DFT (r2SCAN) predicts that the scandium iron zinc carbide Sc2FeZnC (P4/mmm, No. 123) has an energy above the hull (EAH) of 45 meV per atom, a cohesive energy of the solid of 4.79 eV per atom, a N(EF) of 0.56 per eV per atom, a γ_band of 6.60 mJ/(mol K²) and a mass density of 4.84 g/cm³. DFT (r2SCAN) predicts that the magnesium indium tin sulfide MgIn4SnS8 (R3m, No. 160) has an energy above the hull (EAH) of 74 meV per atom, a cohesive energy of the solid of 3.52 eV per atom, a N(EF) of 0.20 per eV per atom, a γ_band of 6.4 mJ/(mol K²), a mass density of 4.29 g/cm³ and a spin-orbit-corrected formation energy per atom of -0.790 eV per atom. r²SCAN+U predicts that the bismuth manganese oxide BiMn7O12 (Cm, No. 8) has an energy above the hull (EAH) of 32 meV per atom, a N(EF) of 0.13 per eV per atom, a γ_band of 6.0 mJ/(mol K²), a mass density of 6.20 g/cm³ and a spin-orbit-corrected formation energy per atom of -1.894 eV per atom. DFT (r2SCAN) gives Ga2Ir2CoMnV2 (P-4m2, No. 115) an energy above the hull (EAH) of 24 meV per atom, a cohesive energy of the solid of 5.10 eV per atom, a N(EF) of 0.50 per eV per atom, a γ_band of 9.44 mJ/(mol K²), a mass density of 11.52 g/cm³ and a spin-orbit-corrected formation energy per atom of -0.446 eV per atom. DFT (r2SCAN) gives G-phase Co16Sc6Si7 an energy above the hull (EAH) of 0.0 meV per atom, a cohesive energy of the solid of 5.11 eV per atom, a N(EF) of 0.67 per eV per atom, a γ_band of 45.8 mJ/(mol K²) and a mass density of 6.38 g/cm³. DFT (r2SCAN) gives Sc8C3NS3 (R-3m, No. 166) an energy above the hull (EAH) of 16 meV per atom, a cohesive energy of the solid of 6.11 eV per atom, a N(EF) of 0.22 per eV per atom, a γ_band of 8.0 mJ/(mol K²) and a mass density of 3.59 g/cm³. DFT (r2SCAN) predicts that Mn2FeCo (F-43m) has an energy above the hull (EAH) of 207 meV per atom, a cohesive energy of the solid of 3.93 eV per atom, a N(EF) of 0.87 per eV per atom, a γ_band of 8.16 mJ/(mol K²) and a mass density of 7.39 g/cm³. DFT (r2SCAN) predicts that Sc4Mg3Zn intermetallic (P4/mmm, No. 123) has an energy above the hull (EAH) of 10 meV per atom, a cohesive energy of the solid of 2.96 eV per atom, a N(EF) of 0.83 per eV per atom, a γ_band of 15.60 mJ/(mol K²) and a mass density of 3.00 g/cm³. DFT (r2SCAN) predicts that Sc5ZrPd4 intermetallic (P4/mmm, No. 123) has an energy above the hull (EAH) of 27 meV per atom, a cohesive energy of the solid of 4.94 eV per atom, a N(EF) of 0.70 per eV per atom, a γ_band of 16.5 mJ/(mol K²) and a mass density of 6.47 g/cm³. DFT (r2SCAN) predicts that the scandium palladium phosphide Sc2Pd8P (Immm, No. 71) has an energy above the hull (EAH) of 84 meV per atom, a cohesive energy of the solid of 4.76 eV per atom, a N(EF) of 0.35 per eV per atom, a γ_band of 9.0 mJ/(mol K²) and a mass density of 9.35 g/cm³. DFT (r2SCAN) predicts that the gadolinium cobalt iodide Gd2Co2I (P-6m2, No. 187) has an energy above the hull (EAH) of 0.0 meV per atom, a cohesive energy of the solid of 4.33 eV per atom, a N(EF) of 1.01 per eV per atom, a γ_band of 11.85 mJ/(mol K²), a mass density of 7.78 g/cm³ and a spin-orbit-corrected formation energy per atom of -0.574 eV per atom. r²SCAN+rVV10 gives MnTiTe3 (R-3) an energy above the hull (EAH) of 66 meV per atom, a cohesive energy of the solid of 3.84 eV per atom, a N(EF) of 0.09 per eV per atom, a γ_band of 1.10 mJ/(mol K²), a mass density of 6.12 g/cm³ and a spin-orbit-corrected formation energy per atom of -0.653 eV per atom. DFT (r2SCAN) predicts that the magnesium nickel silicide Mg6Ni16Si7 (Fm-3m, No. 225) has an energy above the hull (EAH) of 0.0 meV per atom, a cohesive energy of the solid of 4.58 eV per atom, a N(EF) of 0.58 per eV per atom, a γ_band of 39.7 mJ/(mol K²) and a mass density of 6.05 g/cm³. DFT (r2SCAN) gives the zirconium cobalt phosphide Zr6CoP2 (P-62m, No. 189) an energy above the hull (EAH) of 49 meV per atom, a cohesive energy of the solid of 5.91 eV per atom, a N(EF) of 0.90 per eV per atom, a γ_band of 19.17 mJ/(mol K²) and a mass density of 6.65 g/cm³. DFT (r2SCAN) predicts that Ni3Rh3Zn intermetallic (R-3, No. 148) has an energy above the hull (EAH) of 69 meV per atom, a cohesive energy of the solid of 4.59 eV per atom, a N(EF) of 0.87 per eV per atom, a γ_band of 14.35 mJ/(mol K²) and a mass density of 10.48 g/cm³. DFT (r2SCAN) predicts that Nb6SnBi intermetallic (Pm-3, No. 200) has an energy above the hull (EAH) of 0.0 meV per atom, a cohesive energy of the solid of 5.66 eV per atom, a N(EF) of 1.15 per eV per atom, a γ_band of 21.60 mJ/(mol K²), a mass density of 9.70 g/cm³ and a spin-orbit-corrected formation energy per atom of -0.121 eV per atom. DFT (r2SCAN) predicts that Y3AgAu2In3 intermetallic (P-62m, No. 189) has an energy above the hull (EAH) of 0.0 meV per atom, a cohesive energy of the solid of 4.02 eV per atom, a N(EF) of 0.33 per eV per atom, a γ_band of 7.11 mJ/(mol K²), a mass density of 8.99 g/cm³ and a spin-orbit-corrected formation energy per atom of -0.788 eV per atom. DFT (r2SCAN) predicts that the neptunium nitride Np2N (P-3m1, No. 164) has an energy above the hull (EAH) of 9 meV per atom, a cohesive energy of the solid of 5.53 eV per atom, a N(EF) of 1.06 per eV per atom, a γ_band of 7.50 mJ/(mol K²), a mass density of 18.72 g/cm³ and a spin-orbit-corrected formation energy per atom of -1.020 eV per atom. DFT (r2SCAN) gives Hf4C2Sb (Cmcm) an energy above the hull (EAH) of 76 meV per atom, a cohesive energy of the solid of 6.98 eV per atom, a N(EF) of 0.26 per eV per atom, a γ_band of 4.20 mJ/(mol K²), a mass density of 12.32 g/cm³ and a spin-orbit-corrected formation energy per atom of -0.804 eV per atom. DFT (r2SCAN) predicts that Sc3NiGa3Sn2 intermetallic (P-62m, No. 189) has an energy above the hull (EAH) of 79 meV per atom, a cohesive energy of the solid of 4.10 eV per atom, a N(EF) of 0.59 per eV per atom, a γ_band of 12.42 mJ/(mol K²), a mass density of 6.18 g/cm³ and a spin-orbit-corrected formation energy per atom of -0.573 eV per atom. Measurements on NbS2 (P63/mmc) find a Sommerfeld coefficient of 18 mJ/(mol K²) (2H, approximate value) and a density of 4.41 g/cm³ (hexagonal). Measurements on NbS2 (phase not stated) find a cohesive energy of 5.68 eV per atom. r²SCAN+rVV10 gives 2H-NbS2 (P63/mmc, No. 194) an energy above the hull (EAH) of 72 meV per atom, a cohesive energy of the solid of 5.46 eV per atom, a N(EF) of 0.63 per eV per atom, a γ_band of 4.47 mJ/(mol K²) and a mass density of 4.09 g/cm³. DFT (r2SCAN) gives Ca5Au2Ga2 (Cmce) an energy above the hull (EAH) of 61 meV per atom, a cohesive energy of the solid of 3.14 eV per atom, a N(EF) of 0.66 per eV per atom, a γ_band of 14.04 mJ/(mol K²), a mass density of 5.00 g/cm³ and a spin-orbit-corrected formation energy per atom of -0.594 eV per atom. DFT (r2SCAN) predicts that the vanadium iridium nitride V3IrN (Cmcm, No. 63) has an energy above the hull (EAH) of 54 meV per atom, a cohesive energy of the solid of 6.03 eV per atom, a N(EF) of 0.76 per eV per atom, a γ_band of 9.00 mJ/(mol K²), a mass density of 10.05 g/cm³ and a spin-orbit-corrected formation energy per atom of -0.848 eV per atom. DFT (r2SCAN) gives Al2PtPd2IrTi2 (P-4m2, No. 115) an energy above the hull (EAH) of 38 meV per atom, a cohesive energy of the solid of 5.61 eV per atom, a N(EF) of 0.73 per eV per atom, a γ_band of 13.68 mJ/(mol K²), a mass density of 10.51 g/cm³ and a spin-orbit-corrected formation energy per atom of -0.908 eV per atom. DFT (r2SCAN) predicts that YCr2Al20 intermetallic (Fd-3m, No. 227) has an energy above the hull (EAH) of 10 meV per atom, a cohesive energy of the solid of 3.75 eV per atom, a N(EF) of 0.42 per eV per atom, a γ_band of 23.0 mJ/(mol K²) and a mass density of 3.29 g/cm³. DFT (r2SCAN) predicts that CrRu6Al5 intermetallic (Cmmm, No. 65) has an energy above the hull (EAH) of 2 meV per atom, a cohesive energy of the solid of 5.54 eV per atom, a N(EF) of 0.55 per eV per atom, a γ_band of 15.6 mJ/(mol K²) and a mass density of 8.35 g/cm³. DFT (r2SCAN) predicts that MnIr4Al3 intermetallic (Pmmm, No. 47) has an energy above the hull (EAH) of 6 meV per atom, a cohesive energy of the solid of 6.22 eV per atom, a N(EF) of 0.22 per eV per atom, a γ_band of 4.24 mJ/(mol K²), a mass density of 13.85 g/cm³ and a spin-orbit-corrected formation energy per atom of -0.883 eV per atom. DFT (r2SCAN) gives the cerium protactinium oxide CePa4O10 (I4/mmm, No. 139) an energy above the hull (EAH) of 18 meV per atom, a cohesive energy of the solid of 7.74 eV per atom, a N(EF) of 0.63 per eV per atom, a γ_band of 22.2 mJ/(mol K²), a mass density of 9.98 g/cm³ and a spin-orbit-corrected formation energy per atom of -3.907 eV per atom. DFT (r2SCAN) predicts that NiRhAl2 intermetallic (Pmma, No. 51) has an energy above the hull (EAH) of 27 meV per atom, a cohesive energy of the solid of 5.21 eV per atom, a N(EF) of 0.42 per eV per atom, a γ_band of 3.96 mJ/(mol K²) and a mass density of 7.13 g/cm³. DFT (r2SCAN) gives MgRhPdGa intermetallic (F-43m, No. 216) an energy above the hull (EAH) of 31 meV per atom, a cohesive energy of the solid of 4.24 eV per atom, a N(EF) of 0.41 per eV per atom, a γ_band of 3.88 mJ/(mol K²) and a mass density of 8.81 g/cm³. DFT (r2SCAN) gives LaY5Ag6 (Cmmm) an energy above the hull (EAH) of 9 meV per atom, a cohesive energy of the solid of 3.78 eV per atom, a N(EF) of 0.62 per eV per atom, a γ_band of 17.4 mJ/(mol K²) and a mass density of 6.95 g/cm³. DFT (r2SCAN) gives the nickel platinum germanide Ni12Pt2Ge7 (P-6, No. 174) an energy above the hull (EAH) of 50 meV per atom, a cohesive energy of the solid of 4.74 eV per atom, a N(EF) of 0.36 per eV per atom, a γ_band of 17.6 mJ/(mol K²), a mass density of 10.37 g/cm³ and a spin-orbit-corrected formation energy per atom of -0.238 eV per atom.